First-principles data

* Al3 Ge2 In3 Ni1 (P-62m): MACE-MPA-0 (machine-learned potential) unit cell volume 174.4 Å³, number of atoms in the cell 9
* BaAuIn3 (I4mm): HISS cell volume (10 atoms) 276.5 Å³
* P1 Se6 Sr2 Y1 (P21): r²SCAN unit cell volume (20 atoms) 597.4 Å³, volume per atom 29.87 Å³
* cubic niobium(IV) carbide: GGA-PBE cell volume 89.82 Å³, number of formula units Z 4, volume per atom 11.23 Å³
* La2 S1 Sn1 (P63/mmc): r2SCAN+rVV10 unit cell volume (Z = 2) 238.7 Å³
* Ge1 S1 Sb4 Te6 (P-3m1): r2SCAN+rVV10 unit cell volume (12 atoms) 366.2 Å³
* CuAl2SeTe3 (P1): r²SCAN volume of the conventional unit cell (7 atoms) 197.1 Å³, volume per atom 28.16 Å³
* tetragonal PbTiO3 (P4mm): MACE-MPA-0 (machine-learned potential) volume of the conventional unit cell 72.18 Å³, number of formula units Z 1
* Al1 As3 Ga2 (I-4m2): GFN1-xTB (tight binding) unit cell volume 278.6 Å³, number of formula units Z 2
* indium(III) bromide (InBr3) (C2/m): GGA-PBE unit cell volume (Z = 4) 605.9 Å³
* carbon monoxide (CO) (Fm-3m): r2SCAN+rVV10 cell volume (8 atoms) 61.53 Å³, volume per atom 7.691 Å³
* Nb1 Re1 Si1 (P-62m): GGA-PBE volume of the unit cell (9 atoms) 135.4 Å³
* SrPdCl6 (R-3): r²SCAN unit cell volume (hexagonal axes) 623.4 Å³, number of atoms in the cell 24
* Cu3 Ru2 (Immm): r²SCAN volume of the unit cell (10 atoms) 126.3 Å³, volume per atom 12.63 Å³
* GaAlAsP (Cm): GFN1-xTB (tight binding) unit cell volume 533.3 Å³, number of formula units Z 6
* Mn3Pd2 (P4/mmm): r²SCAN (remark: not the ground state; doubtful: it relaxed to a cell whose proportions differ from the given one's by over 8%) conventional cell volume 151.7 Å³, number of formula units Z 2, volume per atom 15.17 Å³
* Co8 Fe4 Y1 (I4/mmm): r²SCAN unit cell volume 323.7 Å³, number of formula units Z 2, volume per atom 12.45 Å³
* Ge4 O1 S7 (P1): HSE conventional cell volume 283.7 Å³, number of formula units Z 1
* In3 S4 (P-43m): HSE unit cell volume (7 atoms) 197.6 Å³
* As1 Bi2 Y3 (P-3m1): GGA-PBEsol conventional cell volume (6 atoms) 167.8 Å³
* Mo1 Nb1 Si8 W2 (P2/m): PET-MAD-S 1.6 (machine-learned potential) volume of the conventional unit cell 163.0 Å³, number of formula units Z 1
* Hg1 S1 Se1 Zn1 (Cm): HSE conventional cell volume 390.8 Å³, number of formula units Z 4
* K1 Pb2 Pd3 (P6/mmm): r²SCAN conventional cell volume (6 atoms) 139.0 Å³, volume per atom 23.16 Å³
* Zr2CrWTa4C8 (P-1): GGA-PBEsol unit cell volume 175.9 Å³, number of formula units Z 1
* Ag1 Al3 (P4/mmm): MACE-MPA-0 (machine-learned potential) volume of the conventional unit cell 66.71 Å³, number of formula units Z 1
* VMo2O6 (P42/mnm): r2SCAN+U cell volume V 197.5 Å³, number of formula units Z 2
* Cs1 In1 O2 (R-3m): r2SCAN+rVV10 unit cell volume (hexagonal axes) 200.9 Å³, number of formula units Z 3
* Co1 F6 Fe1 (C2/m): r2SCAN+U cell volume (Z = 4) 416.0 Å³
* orthorhombic GeS (Pnma): PBE+rVV10L cell volume V (8 atoms) 166.5 Å³
* GeBi2Se2Te2 (R3m): DFT-LDA unit cell volume (hexagonal axes, 21 atoms) 592.8 Å³, volume per atom 28.23 Å³
* galenobismutite (PbBi2S4): revTPSS cell volume (Z = 4) 696.9 Å³
* C15H15N5O2 (P-1): r2SCAN+rVV10 cell volume (74 atoms) 680.8 Å³